First-principles data

Al2B2AsP3 (Pm) | r2SCAN (remark: doubtful) | electron band mass 0.32 mₑ
Cr3CAs (Cmcm) | r2SCAN | electron occupation of the 3d subshell per chromium atom 5.0 | Cr 3d-band center vs. E_F (occupied states) -2.54 eV | electron occupation of the 2p subshell per carbon atom 3.4 | C 2p-band center vs. E_F (occupied states) -4.45 eV | electron occupation of the 4s subshell per arsenic atom 1.5 | As 4s-band center vs. E_F (occupied states) -12.18 eV
Hf2 P4 Pd4 Ti1 (Pm, monoclinic), -1.5% uniaxial strain along [001] | PBEsol | calculated energy band gap 0.00 eV
a-Sb57Te43 | r2SCAN+rVV10 (remark: a learned potential made the glass; this method failed its lab check; its conductivities tend to be low) | Allen–Feldman κ at 600 K 0.170 W m-1 K-1
Co3 Mo1 Pt4 (I4/mmm, tetragonal) | EAM (force field) | volume 13.5 Å³/atom
CsCo3O6 (C2/m), (010) surface, 8.4 Å film | SevenNet-l3i5 (machine-learned potential) | surface formation energy 0.79 J/m²
YPtZn2Ga (Imm2) | r2SCAN | nearest-neighbour Pt–Zn distance 2.49 angstrom | shortest Zn–Zn distance 2.53 angstrom | nearest-neighbour Pt–Ga distance 2.57 angstrom | nearest-neighbour Y–Pt distance 3.05 angstrom
Ga1 K1 La2 O5 (I4/mcm, tetragonal) | r2SCAN | electron band mass 1.50 mₑ
Ge1 Mg2 Sr1 Zn1 (I4mm, tetragonal) | r2SCAN | electron occupation of the 3d subshell per zinc atom 10 | Zn 3d-band center vs. E_F (occupied states) -7.29 eV | electron occupation of the 4s subshell per germanium atom 1.8 | Ge 4s-band center vs. E_F (occupied states) -8.22 eV | electron occupation of the 4p subshell per germanium atom 4.4 | Ge 4p-band center vs. E_F (occupied states) -1.96 eV
Co1 Ir5 Sc6 (Cmmm, orthorhombic) | r2SCAN | magnetic moment at the Co site 1.39 μB
Hf2 Ni1 Si2 (C2/m, monoclinic) | PBEsol | θ_D^el 396.1 K
Pt1 Rh1 V6 (Pm-3, cubic) | r2SCAN (remark: metallic, and in good metals electrons carry most of the heat) | K/G 2.11 | speed of longitudinal sound waves 6.43 km/s | sound velocity v_T (shear mode) 3.46 km/s | mean sound speed 3.87 km/s | Debye temperature 483 K | lower limit of lattice thermal conductivity 1.3 W m-1 K-1